First-principles data

Formula  Symmetry  System  Method  Remark  Result
BFeIr2  P63/mmc  (10-10) facet  DFT-r2SCAN  -  E_vac − E_F 5.3 eV
AgMg2InTe4  I-42m  temperature: 300, mass of: Mg, mass: 200.6  Boltzmann equation in r²SCAN, with Mg's mass set to 200.6  -  share of κ_lat due to interband phonon tunnelling at 300 K (r2SCAN, Boltzmann equation, mass substitution on one element) 2.39 %; 4-phonon to total scattering rate ratio τ_4ph⁻¹/τ_tot⁻¹ for heat-carrying modes with one element's mass rescaled (phonon BTE, r2SCAN, 300 K) 25.6 %; Λ_50 at 300 K (phonon BTE, r2SCAN, mass of one element changed) 190.6 nm; a-axis lattice thermal conductivity κ_lat at 300 K with mass substitution on one element (r2SCAN, phonon BTE) 3.17 W/mK; phonon thermal conductivity along the b axis at T = 300 K from r²SCAN Boltzmann transport calculations with the mass of one atomic species modified 3.17 W/mK; lattice thermal conductivity along the c axis at 300 K (BTE, r2SCAN, one element's mass modified) 3.27 W/mK
Hf2N  Pnnm  (110) surface  DFT-r2SCAN  -  surface energy per unit area 2.4 J m-2
Sr5Ti2N6  C2/c  interstitial Sr  DFT-HSE06  further charges may be stable  charge-state transition level (2+/+) referenced to the VBM 2.21 eV; charge-state transition level (2+/+) under the CBM 0.38 eV
Cd2HgO3  R-3m  Au substituting for Cd, 1 in 8  DFT-r2SCAN  -  a-axis lattice constant 3.413 Å; lattice parameter c 26.72 Å; mean distance between the dopant and its 6 nearest neighbours 2.389 Å; relative change in volume per atom -0.394 %
Nb4MnPt5  P4/mmm  -  DFT-r2SCAN  -  shortest Mn–Pt distance 2.74 Å; Nb–Nb nearest-neighbor distance 2.81 Å; Pt–Pt nearest-neighbor distance 2.81 Å
Ga3Mn3V2  Immm  -  DFT-r2SCAN  -  saturation magnetisation μ_0M_s 0.36 T; spin polarization at E_F 1 %
GaNbZn2  Cmcm  (041) facet  DFT-r2SCAN  -  surface energy per unit area 1.4 J m-2
BIrMgNi2  P4/mmm  -  DFT-r2SCAN  -  free-carrier plasma energy without interband screening 1.56 eV; lowest plasmon excitation energy 16.48 eV; −ε′/ε″ (633 nm) 0.20; solar absorptivity of the opaque material 41 %; T_lum (film thickness 10 nm) 24 %; hyperbolic spectral bandwidth Δ(ħω) 0.00 eV
CaSeSrTe  R3m  Li(Ca)  r²SCAN+rVV10 with HSE06 band edges  further charges may be stable  unpaired electron number in the q = 0 state 1; unpaired electron number in the q = -1 state 0.00
Mn3NiO8  R-3m  -  r²SCAN+U+rVV10  -  onset of opposite-spin states below the top of the valence band 0.16 eV; absolute difference between majority- and minority-spin CBM energies 0.31 eV
Ge2TeSe  R-3m  -  DFT-r2SCAN  -  shear modulus of elasticity 46.7 GPa; modulus of elasticity in tension 110 GPa
Co3Li4NiO16P4  Pm  -  r²SCAN+U  -  average spin moment per Ni atom including induced moments 2 Bohr magnetons
GaS2  P-1  -  r²SCAN+rVV10 and r²SCAN  -  average longitudinal optical (LO) phonon energy 27 meV
Na2NpS3  C2/m  -  DFT-HSE06  -  computed lowest direct bandgap 2.60 eV
Ba2O6RuTl  Fm-3m  -  DFT-r2SCAN  not the ground state  heat of formation -1.9 eV/atom
Ag2AlBaGa  Imm2  -  DFT-r2SCAN  -  average Bader volume of Ba 26.8 Å³; average Bader volume of Ag 24.7 Å³; average Bader volume of Ga 24.6 Å³; average Bader volume of Al 17.2 Å³
kyawthuite (BiO4Sb)  -  Si(Sb), growth conditions giving the lowest defect formation energy  r²SCAN with HSE06 band edges  -  E_f(q = 0, E_F = E_VBM) 3.32 eV; E_f(q = -1, E_F = E_VBM) 4.57 eV
BrHIY  P-3m1  two-dimensional (2D) nanosheet, N = 2 layers  rVV10  -  conduction band minimum below the vacuum level 3.2 eV
MoN(10-10)/Ba2SnO4(001) stack  -  -  r²SCAN+rVV10  -  closest atomic contact across the interface 2.33 Å
LaHP2O7·3H2O  Aea2  -  r²SCAN+rVV10  -  energy cost of exfoliation per unit area (ΔE_exf) 28.7 meV/Å^2; energy per atom required to isolate a layer from the bulk 33 meV atom⁻¹; exfoliation energy of the unrelaxed monolayer 44.2 meV/Å^2; ionisation energy of the monolayer 7.62 eV
HfTi3C2As2  P3m1  -  DFT-HSE06  doubtful: it includes the strain energy of another functional's geometry  heat of formation -1.0 eV/atom
cubic FOY  F-43m  -  r²SCAN shifted to the HSE06 gap  -  direct-transition absorption onset at α = 10 × 10⁴ cm⁻¹ 7.61 eV; 589 nm absorption coefficient due to k-conserving transitions 0.00 per μm; theoretical maximum power conversion efficiency of a 0.5 μm thick solar cell from direct absorption 0.0 %
AgCo3F12Tl2  R-3m  -  DFT-HSE06  -  computed band gap 2.6 eV